Simulation summary

Ca₂TiNbO₆ (space group P2₁/m) / r2SCAN+U / rms displacement along one axis at 0 K (Ca) 0.049 Å / rms displacement along one axis at 0 K (Ti) 0.038 Å / rms displacement along one axis at 0 K (Nb) 0.031 Å / rms displacement along one axis at 0 K (O) 0.057 Å
NiWO₄ (space group C2/m) / r2SCAN+U / rms displacement along one axis at 0 K (Ni) 0.038 Å / rms displacement along one axis at 0 K (W) 0.027 Å / rms displacement along one axis at 0 K (O) 0.056 Å
CuScOTe (space group P4/nmm) / r2SCAN meta-GGA / rms displacement along one axis at 0 K (Cu) 0.053 Å / rms displacement along one axis at 0 K (Sc) 0.046 Å / rms displacement along one axis at 0 K (O) 0.055 Å / rms displacement along one axis at 0 K (Te) 0.040 Å
Ag₃CrF₇ (space group Cm) / r2SCAN+U / rms displacement along one axis at 0 K (Ag) 0.049 Å / rms displacement along one axis at 0 K (Cr) 0.042 Å / rms displacement along one axis at 0 K (F) 0.070 Å
Y₃CuGeS₇ (space group P6₃) / r2SCAN meta-GGA / rms displacement along one axis at 0 K (Y) 0.041 Å / rms displacement along one axis at 0 K (Cu) 0.050 Å / rms displacement along one axis at 0 K (Ge) 0.040 Å / rms displacement along one axis at 0 K (S) 0.051 Å
orthorhombic NdFeO₃ / r2SCAN+U / rms displacement along one axis at 0 K (Nd) 0.032 Å / rms displacement along one axis at 0 K (Fe) 0.037 Å / rms displacement along one axis at 0 K (O) 0.056 Å
BaWO₄-II / r2SCAN meta-GGA / rms displacement along one axis at 0 K (Ba) 0.038 Å / rms displacement along one axis at 0 K (W) 0.029 Å / rms displacement along one axis at 0 K (O) 0.060 Å
Ti₅GaSb₂ (space group I4/mcm) / r2SCAN meta-GGA / rms displacement along one axis at 0 K (Ti) 0.043 Å / rms displacement along one axis at 0 K (Ga) 0.039 Å / rms displacement along one axis at 0 K (Sb) 0.034 Å